DFT results

compound, symmetry, case, theory, volumetric strain [%]
CTe2, P42/mnm, at 8 GPa, r2SCAN+D3(BJ), -37.10
trigonal HgB₂C₈N₈, P3̄m1, at 1.5 GPa, HSE06+D3, -6.570